Simulation summary

Compound  Space group  Case  Theory  Remark  Result
InTe<sub>3</sub>  Cmcm  -  r2SCAN+rVV10  -  bare Drude plasma energy 5.84 eV; unscreened plasma energy (minimum over polarisation directions) 1.82 eV; energy of the lowest plasmon mode 6.62 eV; negative of the ratio of the real to the imaginary part of the permittivity at 633 nm 0.40; absorptance averaged over the solar spectrum in the opaque limit 32 %; fraction of daylight transmitted by a 10-nm-thick film 24 %
Y2GeO5  C2/c  -  r²SCAN  -  number of electrons in occupied 2p states per O atom 5.0; centroid of the occupied O 2p PDOS (E<sub>VBM</sub> = 0) -1.73 eV
Zr<sub>5</sub>TiN<sub>2</sub>  Pmma  -  r²SCAN  -  formation energy from the elements -1.04 eV/atom
Mg2Sb4SiI8  P3m1  interstitial H  the study of a defect (r2SCAN+rVV10, against HSE06's band edges)  -  defect formation energy for a midgap Fermi level, minimized over the allowed atomic chemical potentials 1.26 eV
LaSbS<sub>2</sub>Br<sub>2</sub>  P2<sub>1</sub>/c  antimony vacancy defect, Wyck. 4e, frac. coords 0.23 0.66 0.95, defect's lowest-energy growth limit  r2SCAN+rVV10 with HSE06 band edges  -  formation energy ΔE<sub>f</sub> with the Fermi level at the center of the bandgap 0.87 eV
Zr<sub>2</sub>TaGe<sub>2</sub>  P4/mbm  -  r²SCAN  metallic, and in good metals electrons carry most of the heat  B/G ratio 1.55; longitudinal sound velocity 5.62 km s⁻¹; sound velocity v<sub>T</sub> (shear mode) 3.31 km s⁻¹; v<sub>m</sub> 3.67 km s⁻¹; T<sub>D</sub> 414 K; κ<sub>min</sub> 0.98 W m-1 K-1
non-crystalline Si<sub>61</sub>B<sub>39</sub> (at.%, 2.450 g/cm3)  -  -  r2SCAN+rVV10  a learned potential made the glass; this method failed its lab check; its conductivities tend to be low  κ<sub>AF</sub> at 600 K 0.827 W m-1 K-1
Gd2Co3Ge5  C2/c  -  r²SCAN  -  avg. Bader charge (Gd) 1.55 e; avg. Bader charge (Co) -0.36 e; avg. Bader charge (Ge) -0.40 e
SrLaZnRuO<sub>6</sub>  Pc  -  HSE  -  ε<sub>∞</sub> 5.31; refraction index 2.31; optical birefringence 0.024; reflectivity below the band gap 0.156; clamped-ion polarisability 17.4 Å³ per formula unit
YBiMg<sub>2</sub>O<sub>6</sub>  R3  for T = 300 K  r²SCAN  -  cutoff frequency for 50% of the phonon heat transport 62 1/cm; cutoff frequency for 90% of the phonon heat transport 117 1/cm
Bi<sub>2</sub>AsS  R-3m  -  r2SCAN+rVV10  -  bare Drude plasma energy 6.77 eV; unscreened plasma energy (minimum over polarisation directions) 5.79 eV; energy of the lowest plasmon mode 7.16 eV; negative of the ratio of the real to the imaginary part of the permittivity at 633 nm 0.52; absorptance averaged over the solar spectrum in the opaque limit 25 %; fraction of daylight transmitted by a 10-nm-thick film 8 %
KHf<sub>3</sub>N<sub>4</sub>  R-3m  -  r2SCAN+rVV10  -  surface energy of the most stable facet and termination 1.34 J/m2; work function ϕ of the energetically favoured termination of the easiest-to-form crystal face 3.54 eV